{"formula": "RbCuPaTe3", "sg": "Cmcm", "xc": "r2SCAN+rVV10", "calculated band gap [eV]": 0.8}
{"formula": "C20H20AgF6N4P", "sg": "I-4", "xc": "r2SCAN+rVV10", "field gradient Vzz (Ag) [×10²¹ V/m²]": 8.98, "field gradient's asymmetry (Ag)": 0.00, "field gradient Vzz (P) [×10²¹ V/m²]": -0.38, "field gradient's asymmetry (P)": 0.00, "field gradient Vzz (N) [×10²¹ V/m²]": -7.84, "field gradient's asymmetry (N)": 0.30}
{"formula": "K2SeI4", "sg": "I4/mmm", "xc": "DSH", "calculated smallest direct gap [eV]": 3.416}
{"formula": "WTe2 (tungsten telluride)", "sg": "R3m", "case": "conduction-band electrons", "xc": "r2SCAN+SOC", "remark": "The undoped crystal's own electrons and holes change the coefficient by 10 μV/K or more up to 10¹⁹ per cm³ at 900 K, and the second set's often at heavier doping and lower temperature too. Those values hang on the gap, and on giving electrons and holes the same relaxation time. r2SCAN usually makes a gap too narrow. HSE06 gives these bands a gap of 0.96 eV", "Seebeck coefficient at 600 K (doping 1e+18 per cm³) [μV/K]": -655, "Seebeck coefficient at 600 K (doping 1e+19 per cm³) [μV/K]": -463, "Seebeck coefficient at 600 K (doping 1e+20 per cm³) [μV/K]": -272, "Seebeck coefficient at 600 K (doping 1e+21 per cm³) [μV/K]": -109}
{"formula": "SrBe2N2", "sg": "I4/mcm", "case": "C on N's site", "xc": "r2SCAN with HSE06 band edges", "emission width at 300 K (hole capture at charge -1) [eV]": 0.59}
{"formula": "2H-zinc(II) sulfide", "xc": "AMSET without the carriers' screening of phonons (r2SCAN's bands fitted to HSE06's, with spin-orbit coupling)", "share of polar phonons in the pure crystal's scattering of holes at 600 K [%]": 97, "ratio of the best axis's peak power factor with holes at 600 K by AMSET to the worst axis's at that doping": 1.1, "peak power factor with holes at 600 K by AMSET along the best axis [μW/(cm K²)]": 13.9, "conductivity with 10¹⁹ holes per cm³ at 600 K by AMSET [S/cm]": 11, "mobility with 10¹⁹ holes per cm³ at 600 K by AMSET [cm²/(V s)]": 7}
{"formula": "ZrMoS4", "sg": "Pm", "xc": "HSE12", "remark": "doubtful", "calculated band gap [eV]": 0.3}
{"formula": "Tl2GeBrCl3", "sg": "I4mm", "xc": "r2SCAN+rVV10 shifted to the HSE06 gap", "refractive index at long wavelengths": 2.33, "electronic permittivity": 5.45, "refractive index at 589 nm": 2.68, "birefringence at long wavelengths": 0.076, "birefringence at 589 nm": 0.377, "onset of direct absorption at 1 per μm [eV]": 1.95}
{"formula": "Fr3HI2", "sg": "P-3m1", "xc": "r2SCAN+rVV10", "formation energy [eV per atom]": -1.2}
{"formula": "Zr2Zn3Al3", "sg": "Pmmm", "xc": "r2SCAN", "resistivity times mean free path along worst axis [×10⁻¹⁶ Ω m²]": 18.3}
{"formula": "BaSrPdF6", "sg": "Aea2", "case": "at 300 K", "xc": "r2SCAN", "lattice thermal conductivity (a) [W/(m K)]": 1.3, "lattice thermal conductivity (b) [W/(m K)]": 1.4, "lattice thermal conductivity (c) [W/(m K)]": 1.2}
{"formula": "Cs2Gd2Bi2S", "sg": "I4/mmm", "xc": "r2SCAN+rVV10", "volume [Å³ per atom]": 39}
{"formula": "Au3ScO6", "sg": "P-1", "case": "missing oxygen atom, site 2i at 0.32 0.65 0.67, in equilibrium with the phases into which the crystal would decompose", "xc": "r2SCAN with HSE06 band edges", "formation energy with Fermi level at valence band top (charge 0) [eV]": 1.75}
{"formula": "C17H14AgClN2O5", "sg": "P21/m", "xc": "r2SCAN+rVV10", "calculated band gap [eV]": 1.6}
{"formula": "CsThS2F", "sg": "P21/m", "xc": "HSE06", "volume [Å³ per atom]": 32}
{"formula": "Ta3Mo8", "sg": "C2/m", "xc": "r2SCAN", "remark": "metallic, and in good metals electrons carry most of the heat", "bulk over shear modulus": 2.25, "longitudinal sound speed [km/s]": 5.78, "transverse sound speed [km/s]": 3.05, "mean sound speed [km/s]": 3.41, "Debye temperature [K]": 401, "minimum lattice thermal conductivity [W/(m K)]": 1.0}